Calculated properties

Within r2SCAN, Ra5Ag2O9 (I4/mmm, no. 139) (remark: the magnetic order is undecided) is found to have a net magnetic moment μ of 0.00 μB per atom.
Within PBEsol, Ni4PtGaAs (P4/mmm) is found to have a net magnetic moment μ of 0.00 μB per atom.
LiZn2GaO4 (I-42m, no. 121) was studied in HSE06, where its net magnetic moment μ equals 0.00 μB per atom.
Within PBE, Sc3PbC (Pm-3m, no. 221) is found to have a net magnetic moment μ of 0.00 μB per atom.
Within r2SCAN+rVV10, LiRhSb (P4/nmm, no. 129) is found to have a net magnetic moment μ of 0.00 μB per atom.
Ti2CrAl5 (I4/mmm, no. 139) was studied in PBE, where its net magnetic moment μ equals 0.25 μB per atom.
TaO2(ClO2) (C2, no. 5) was studied in r2SCAN+rVV10, where its net magnetic moment μ equals 0.00 μB per atom.
V2ZnC (P63/mmc, no. 194) was studied in r2SCAN, where its net magnetic moment μ equals 0.00 μB per atom.
TiNbIn2 (P4/mmm, no. 123) was studied in r2SCAN, where its net magnetic moment μ equals 0.00 μB per atom.
Hg3CdTe4 (Amm2, no. 38) was studied in r2SCAN+rVV10, where its net magnetic moment μ equals 0.00 μB per atom.
Within r2SCAN+rVV10, KZr2Te6 (Immm, no. 71) is found to have a net magnetic moment μ of 0.00 μB per atom.
cubic Hf3N4 (I-43d) was studied in HSE06, where its net magnetic moment μ equals 0.00 μB per atom.
CsW2ReSe3 (P21/m, no. 11) was studied in PBE, where its net magnetic moment μ equals 0.00 μB per atom.
LiPt3Sn2 (P6/mmm) was studied in r2SCAN, where its net magnetic moment μ equals 0.00 μB per atom.
Within r2SCAN, 2H-AgAlO2 is found to have a net magnetic moment μ of 0.00 μB per atom.
Within r2SCAN, Ta3B8 (Fmmm, no. 69) is found to have a net magnetic moment μ of 0.00 μB per atom.
TiMoGe (Pnma, no. 62) was studied in r2SCAN, where its net magnetic moment μ equals 0.00 μB per atom.
(C2N2)(Cl2) (R-3m, no. 166) was studied in r2SCAN+D4, where its net magnetic moment μ equals 0.00 μB per atom.
BaCaMo2O8 (C2/c, no. 15) was studied in HSE06, where its net magnetic moment μ equals 0.00 μB per atom.
Ca2Rh4GeSb (Pmn21, no. 31) was studied in r2SCAN, where its net magnetic moment μ equals 0.00 μB per atom.
Within vdW-DF-cx, TlBr2 (I-42m, no. 121) is found to have a net magnetic moment μ of 0.00 μB per atom.
ZrNiPb (F-43m, no. 216) was studied in PBE, where its net magnetic moment μ equals 0.00 μB per atom.
PbTeS3 (P212121, no. 19) was studied in r2SCAN, where its net magnetic moment μ equals 0.00 μB per atom.
Within r2SCAN+rVV10, Pa5AlSb3 (P63/mcm, no. 193) is found to have a net magnetic moment μ of 0.13 μB per atom.